r2SCAN meta-GGA predicts that Ba2Mn2As2O (space group P-4m2) has a density of 5.44 g/cm³, an energy above competing phases of 51 meV/atom and a cohesive energy of 4.20 eV/atom.

r2SCAN+rVV10 predicts that monoclinic Hg5Cs2Br2Cl10 (space group C2/m, no. 12) has a density of 5.22 g/cm³, an energy above competing phases of 10 meV/atom and a cohesive energy of 2.26 eV/atom.

r2SCAN+U predicts that monoclinic Mn3BaO4 (space group P2_1, no. 4) has a density of 4.80 g/cm³.

optB86b-vdW gives triclinic HfTeI (space group P-1, no. 2) a density of 7.64 g/cm³ and a states at Fermi level of 0.69 per eV per atom.